First-principles data

Calculations on C₈H₁₅NO₂ (P-1) with r2SCAN+rVV10 yield an elastic constant (C45) of 1.5 GPa, an elastic constant (C46) of -1.0 GPa and an elastic constant (C56) of 1.5 GPa.
With r2SCAN+rVV10, we obtain for CsYZnSe3 (Cmcm) a vibrational free energy (50 K) of 22 meV/atom, a vibrational free energy (100 K) of 16 meV/atom, a vibrational free energy (200 K) of -10 meV/atom, a vibrational free energy (298 K) of -47 meV/atom, a vibrational free energy (600 K) of -206 meV/atom and a vibrational free energy (1000 K) of -476 meV/atom.
With hybrid DFT (HSE06), we obtain for Ga₂O₃ (gallium sesquioxide) (Pbca) a calculated band gap of 4.4 eV. In the lab, Ga2O3 (C2/m) shows a band gap of 4.9 eV (direct).
Calculations on Au₃Cu₄YO₁₂ (Im-3) with DFT (r2SCAN) yield a sizes of spin moments (with spin-orbit coupling, Cu) of 0.79 μB.
Calculations on ordered In₀.₇₅Ga₀.₂₅Te (Pmmm) with DFT (r2SCAN) yield a density of states within about 0.2 eV of the Fermi level of 0.423 states/eV per atom.
Calculations on Tl₃AsO₄ (thallous arsenate) (P6₃) (temp. 300 K) with DFT (r2SCAN) yield a median speed (heat carriers along the best direction) of 1.1 km/s and a median lifetime (heat carriers along the best direction) of 11 ps.
Calculations on PtAgF₅ (C2/c) with hybrid DFT (HSE06) yield a calculated least direct gap of 1.77 eV, a calculated band gap with spin-orbit coupling of 1.82 eV and a calculated least direct gap with spin-orbit coupling of 1.84 eV.
With HISS, we obtain for ThCaRb₂O₄ (P2/m) a calculated band gap of 5.3 eV.
Calculations on AlGa₅InSb₇ (R3m) with PET-OMat-S (machine-learned potential) yield an elastic constant C44 of 23.26 GPa, a Poisson's ratio (Hill average) of 0.248, a Vickers hardness (empirical estimate) of 3.897 GPa, a longitudinal speed of sound in a polycrystal of 3.870 km/s, a transverse speed of sound in a polycrystal of 2.239 km/s and an elastic Debye temperature of 235.7 K.
With DFT (r2SCAN), we obtain for Sc6Si2SbSe3 (C2/m) a states at Fermi level with spin-orbit coupling of 0.22 per eV per atom.
Calculations on EuTeO₃Br (Pnma) with DFT (r2SCAN) yield a nearest neighbours (Te–O) of 1.86 Å, a nearest neighbours (Eu–O) of 2.23 Å and a nearest neighbours (Eu–Br) of 2.99 Å.
Calculations on ScSb2 (I4/mcm) with MACE-MPA-0 (machine-learned potential) yield a lowest optical phonon at the zone centre (negative if imaginary) of 38.31 cm⁻¹.